First-principles data

Crystal & Symmetry & Case & Functional & Remark & Result \\
\hline
Mg14CrBi & Amm2 & - & r²SCAN & - & Cr 3d contribution to N(EF) in states per eV per Cr atom 0.34; Bi 6s contribution to N(EF) in states per eV per Bi atom 0.015; Bi 6p contribution to N(EF) in states per eV per Bi atom 0.38 \\
Cu1 Nb4 Si1 & P4/mcc & - & r²SCAN & - & unscreened free-electron (Drude) plasma energy 3.22 eV; smallest eigenvalue of the unscreened plasma frequency tensor 2.76 eV; energy of the lowest-lying plasmon 7.36 eV; absorptance averaged over the solar spectrum in the opaque limit 39 %; T_vis of a 10 nm film 17 %; width of the photon-energy range with hyperbolic dispersion 0.00 eV \\
Mn1 Sc6 Zn5 & Immm & - & r²SCAN & - & modulus of rigidity (G) 44.0 GPa; modulus of elasticity in tension 111 GPa; Poisson ratio 0.26; crystallographic density Dx 4.82 g/cm³; incompressibility K 77.3 GPa; AU 1.6 \\
N5 O2 Zr5 & Cm & - & r²SCAN & - & modulus of rigidity (G) 124 GPa; modulus of elasticity in tension 316 GPa; Poisson ratio 0.28; crystallographic density Dx 6.45 g/cm³; incompressibility K 234 GPa; AU 0.72 \\
4H-SiC & - & O(i)–N(C) center & HSE & - & (1+/1-) thermodynamic transition level above the valence band edge 1.89 eV; (1+/1-) thermodynamic transition level below the conduction band edge 1.25 eV \\
M'-type TmTaO4 & - & - & r2SCAN shifted to the HSE06 gap & - & refractive index at 589 nm at 15° to the c axis 2.03; RI at 589 nm (along b) 2.05; n(589 nm) at 21° from the a axis 2.14 \\
Ba2GaTe & Cmcm & - & r2SCAN+rVV10 & - & magnitude of ms(Ga) with SOC 0.17 Bohr magnetons \\
O2 Sn1 & P4_2/mnm & titanium hopping between interstitial positions, rutile, +3 charge state, unpaired electrons: 1 & HSE & At the lowest form or the saddle a carrier is only weakly bound, and spreads over much of the supercell & migration barrier along [0 0 1] 0.95 eV \\